Computed values

Compound; Space group; Theory; Remark; Result
SnYSbS4; I-4m2, no. 119; DFT-PBE; -; "volume of the unit cell 351.1 Å³; number of atoms in the cell 14"
ZrWC2; Pmm2, no. 25; DFT (r2SCAN); -; volume of the unit cell (Z = 1) 47.56 Å³
Ni2PdSnO5; P21, no. 4; r²SCAN+U+rVV10; -; "volume of the unit cell 409.7 Å³; number of formula units Z 4"
Sr2ScRuO6; P-1, no. 2; DFT (r2SCAN); -; "volume of the unit cell 126.5 Å³; number of atoms in the cell 10"
SmHoO2Se; P21/m, no. 11; DFT (r2SCAN); -; volume of the unit cell (Z = 2) 190.5 Å³
Ca4H6BrCl; C2/m, no. 12; DFT-PBEsol; -; "volume of the unit cell 335.9 Å³; number of atoms in the cell 24"
B20 iron monosilicide; -; DFT (r2SCAN); -; volume of the unit cell (8 atoms) 85.12 Å³
NaScO2; P63/mmc, no. 194; SCAN; -; volume of the unit cell (Z = 2) 93.48 Å³
YZnSi; I41md, no. 109; DFT (r2SCAN); -; volume of the unit cell (12 atoms) 235.3 Å³
Cu2FeAl; Fm-3m; AM05; not the ground state; volume of the unit cell (Z = 4) 192.9 Å³
Hg2Zn3S2Te3; Imm2; Stillinger-Weber (force field); -; "volume of the unit cell 533.4 Å³; number of formula units Z 2"
SrGaN; P4/nmm; PET-OMAD-S (machine-learned potential); -; "volume of the unit cell (6 atoms) 108.7 Å³; volume per atom 18.12 Å³"
Nb2Co3Cu; R-3m; DFT (r2SCAN); -; volume of the unit cell (hexagonal axes, 18 atoms) 228.0 Å³
TaGaAl2; I4/mmm, no. 139; SCAN; -; "volume of the unit cell 123.6 Å³; number of atoms in the cell 8"
Ta4Mo3; I4mm, no. 107; PET-OMAD-S (machine-learned potential); -; "volume of the unit cell 231.9 Å³; number of formula units Z 2; volume per atom 16.56 Å³"
LiAlSi2O6; C2/c; RPBE; -; "volume of the unit cell 414.4 Å³; number of atoms in the cell 40"
AgCu9; Cmmm; DFT (r2SCAN); -; "volume of the unit cell 241.1 Å³; number of atoms in the cell 20"
ThMnH8; Amm2, no. 38; DFT (r2SCAN); -; "volume of the unit cell 144.4 Å³; number of formula units Z 2"
strontium aluminate; C2, no. 5; hybrid DFT (HSE06); -; volume of the unit cell (28 atoms) 388.6 Å³
KLiRbIrH6; F-43m, no. 216; hybrid DFT (HSE06); -; "volume of the unit cell 570.1 Å³; number of formula units Z 4"
SrAl2HfO6; R32; SevenNet-l3i5 (machine-learned potential); -; "volume of the unit cell (hexagonal axes) 310.6 Å³; number of formula units Z 3"
MgAgScTe3; Cm, no. 8; hybrid DFT (HSE06); -; "volume of the unit cell 410.4 Å³; number of atoms in the cell 12"
RhCo4; R-3m, no. 166; DFT-PBEsol; -; "volume of the unit cell (hexagonal axes) 168.4 Å³; number of formula units Z 3"
La2MnSnO6; R-3; r²SCAN+U; -; "volume of the unit cell (hexagonal axes) 405.0 Å³; number of atoms in the cell 30"
Ti2IrGe2; P4/mnc, no. 128; PET-OMat-S (machine-learned potential); -; "volume of the unit cell 312.5 Å³; number of formula units Z 4; volume per atom 15.63 Å³"
beta-aluminum titanate; -; SevenNet-l3i5 (machine-learned potential); -; "volume of the unit cell (32 atoms) 335.1 Å³; volume per atom 10.47 Å³"
ordered Nb0.5Ta0.5VSi2; Pmmm, no. 47; WC; -; "volume of the unit cell 113.8 Å³; number of atoms in the cell 8"
Ta3TiSi4; Fmmm, no. 69; DFT-PBE; -; volume of the unit cell (32 atoms) 498.9 Å³
Nd3N2SeBr; Pnma, no. 62; r²SCAN+rVV10; -; volume of the unit cell (Z = 4) 681.2 Å³
Fe2Co3Ni3; P-4m2, no. 115; EAM (force field); -; "volume of the unit cell 89.42 Å³; number of formula units Z 1"
silicon arsenide; R3m, no. 160; rVV10; -; "volume of the unit cell (hexagonal axes) 282.7 Å³; number of atoms in the cell 12"
Cu2W2O7; P-1; DFT (r2SCAN); -; "volume of the unit cell 297.0 Å³; number of atoms in the cell 22; volume per atom 13.50 Å³"